Simulation summary

With PBEsol, we obtain for Se substituting for As (next to 2 Ga and 2 In) in In2GaAs3 (space group I-4m2) (1 in 15) a calculated energy gap between occupied and unoccupied states of 0.000 eV.
With rev-vdW-DF2, we obtain for Bi incorporated on the W sublattice (BiW) (next to 6 Te) in SeTeW (space group P-6m2) (-0.5% biaxial strain in the (0001) plane, 1/8 doping) a calculated energy gap between occupied and unoccupied states of 0.000 eV.
With PBEsol, we obtain for tetragonal Ag2 Br1 I1 O8 (space group I-4, #82) a calculated energy gap between occupied and unoccupied states of 0.126 eV.
Calculations on Se substituting for S (next to 5 Zr) in HfZr3Si4S4 (space group I4mm) (1 in 8) with LDA yield a calculated energy gap between occupied and unoccupied states of 0.000 eV.
With HSE06, we obtain for Si incorporated on the P sublattice (SiP) (next to 4 Al) in Al<sub>2</sub>GaInP<sub>4</sub> (space group P3m1) (25% Si-doped) a calculated energy gap between occupied and unoccupied states of 0.000 eV.
Calculations on Hg4Te3Se (space group P-43m) with PBEsol yield a calculated energy gap between occupied and unoccupied states of 0.000 eV.
Calculations on a neutral Sb antisite on the As site (SbAs) in AsIn<sub>2</sub>Sb (space group P3m1) (supercell size: 36 atoms) with HSEsol yield a calculated energy gap between occupied and unoccupied states of 0.188 eV.
Calculations on As incorporated on the Si sublattice (AsSi) (next to 1 Si and 3 Sn) in Si<sub>2</sub>Sn (space group P-3m1) (1 of 16 replaced) with LDA yield a calculated energy gap between occupied and unoccupied states of 0.000 eV.